Calculated properties

## ZrWO5 [I4mm]
DFT (LDA) results
unit cell volume (14 atoms): 262.9 Å³
volume per atom: 18.78 Å³

## MgPbSe2 [R3m]
r²SCAN+rVV10 results
unit cell volume (hexagonal axes, 12 atoms): 295.0 Å³
volume per atom: 24.59 Å³

## carbon tetrabromide (CBr4) [C2/c]
r²SCAN+rVV10+SOC results
unit cell volume (Z = 4): 578.6 Å³

## GaAlSb2 [Cm]
SevenNet-0+D3(BJ) (machine-learned potential) results
unit cell volume (16 atoms): 464.6 Å³

## V3MoO6 [R3]
DFT-PBEsol results
unit cell volume (hexagonal axes): 290.2 Å³
number of atoms in the cell: 30

## InPOF5 [C2/m]
SevenNet-0 (machine-learned potential) results
unit cell volume: 485.8 Å³
number of formula units Z: 4

## Y2Cu2Si3 [Cmcm]
DFT-r2SCAN results
unit cell volume (Z = 4): 480.5 Å³

## SiAs2Se5 [C2/m]
r²SCAN+rVV10 results
unit cell volume (32 atoms): 812.5 Å³
volume per atom: 25.39 Å³

## A15 Ti3Au
optB86b-vdW results
unit cell volume (Z = 2): 130.0 Å³

## LaCoAs [I41md]
SCAN+rVV10 results
unit cell volume (Z = 4): 251.5 Å³
volume per atom: 20.96 Å³

## AcPd2Al3 [P6/mmm]
DFT-r2SCAN results
unit cell volume (Z = 1): 116.5 Å³

## Al5As3O3 [Pmm2]
LC-ωPBE results
unit cell volume (Z = 1): 206.7 Å³